Computed values

Task: estimate the HSE06 + SOC result for electrons in monoclinic AgS2Sb (C2/c).
Answer: Seebeck coefficient at 300 K and a carrier concentration of 1e+18 cm⁻³ -522 uV/K, Seebeck coefficient at 300 K and a carrier concentration of 1e+19 cm⁻³ -326 uV/K, Seebeck coefficient at 300 K and a carrier concentration of 1e+20 cm⁻³ -149 uV/K and Seebeck coefficient at 300 K and a carrier concentration of 1e+21 cm⁻³ -19 uV/K

Q: What does r²SCAN + SOC give for electrons in CaLa2O6Pd (P21/c)?
A: The Seebeck coefficient at 300 K and a carrier concentration of 1e+18 cm⁻³ is -716 uV/K, the Seebeck coefficient at 300 K and a carrier concentration of 1e+19 cm⁻³ is -518 uV/K, the Seebeck coefficient at 300 K and a carrier concentration of 1e+20 cm⁻³ is -323 uV/K and the Seebeck coefficient at 300 K and a carrier concentration of 1e+21 cm⁻³ is -147 uV/K.

Task: estimate the r²SCAN + SOC result for holes in BaBi6O20P4 (P-1).
Answer: Seebeck coefficient at 300 K and a carrier concentration of 1e+18 cm⁻³ 702 uV/K, Seebeck coefficient at 300 K and a carrier concentration of 1e+19 cm⁻³ 504 uV/K, Seebeck coefficient at 300 K and a carrier concentration of 1e+20 cm⁻³ 307 uV/K and Seebeck coefficient at 300 K and a carrier concentration of 1e+21 cm⁻³ 123 uV/K

Q: What does r²SCAN + SOC give for holes in AlGaIn2Te4 (C2) (remark: The undoped crystal's own electrons and holes change the coefficient by 10 μV/K or more up to 10¹⁹ per cm³ at 600 K and up to 10²⁰ at 900 K, and the second set's often at heavier doping and lower temperature too. Those values, of which some even have their sign reversed, hang on the gap, and on giving electrons and holes the same relaxation time. r2SCAN usually makes a gap too narrow. HSE06 gives these bands a gap of 0.70 eV)?
A: The Seebeck coefficient at 300 K and a carrier concentration of 1e+18 cm⁻³ is 555 uV/K, the Seebeck coefficient at 300 K and a carrier concentration of 1e+19 cm⁻³ is 359 uV/K, the Seebeck coefficient at 300 K and a carrier concentration of 1e+20 cm⁻³ is 177 uV/K and the Seebeck coefficient at 300 K and a carrier concentration of 1e+21 cm⁻³ is 47 uV/K.

Task: estimate the r²SCAN + SOC result for holes in BaMg2Pb2 (P4/nmm) (remark: The undoped crystal's own electrons and holes change the coefficient by 10 μV/K or more up to 10²¹ per cm³ at 300 K, up to 10²¹ at 600 K and up to 10²¹ at 900 K, and the second set's often at heavier doping and lower temperature too. Those values, of which some even have their sign reversed, hang on the overlap, and on giving electrons and holes the same relaxation time. r2SCAN can close a real gap. HSE06 gives these bands no gap).
Answer: Seebeck coefficient at 300 K and a carrier concentration of 1e+18 cm⁻³ -20 uV/K, Seebeck coefficient at 300 K and a carrier concentration of 1e+20 cm⁻³ -25 uV/K and Seebeck coefficient at 300 K and a carrier concentration of 1e+21 cm⁻³ -58 uV/K

Q: What does HSE06 + SOC give for holes in La2O5S2Ti2 (I4/mmm)?
A: The Seebeck coefficient at 300 K and a carrier concentration of 1e+18 cm⁻³ is 485 uV/K, the Seebeck coefficient at 300 K and a carrier concentration of 1e+19 cm⁻³ is 288 uV/K, the Seebeck coefficient at 300 K and a carrier concentration of 1e+20 cm⁻³ is 109 uV/K and the Seebeck coefficient at 300 K and a carrier concentration of 1e+21 cm⁻³ is 43 uV/K.

Task: estimate the r²SCAN + SOC result for holes in GeP2Se6 (R3) (remark: The undoped crystal's own electrons and holes change the coefficient by 10 μV/K or more up to 10¹⁸ per cm³ at 600 K and up to 10²⁰ at 900 K, and the second set's often at heavier doping and lower temperature too. Those values, of which some even have their sign reversed, hang on the gap, and on giving electrons and holes the same relaxation time. r2SCAN usually makes a gap too narrow. HSE06 gives these bands a gap of 1.01 eV).
Answer: Seebeck coefficient at 300 K and a carrier concentration of 1e+18 cm⁻³ 659 uV/K, Seebeck coefficient at 300 K and a carrier concentration of 1e+19 cm⁻³ 462 uV/K, Seebeck coefficient at 300 K and a carrier concentration of 1e+20 cm⁻³ 274 uV/K and Seebeck coefficient at 300 K and a carrier concentration of 1e+21 cm⁻³ 129 uV/K

Task: estimate the r²SCAN + SOC result for holes in F5InMg (C2/c) (remark: The holes are so heavy that they may hop rather than move in bands, which the calculation assumes).
Answer: Seebeck coefficient at 300 K and a carrier concentration of 1e+18 cm⁻³ 764 uV/K, Seebeck coefficient at 300 K and a carrier concentration of 1e+19 cm⁻³ 565 uV/K, Seebeck coefficient at 300 K and a carrier concentration of 1e+20 cm⁻³ 369 uV/K and Seebeck coefficient at 300 K and a carrier concentration of 1e+21 cm⁻³ 182 uV/K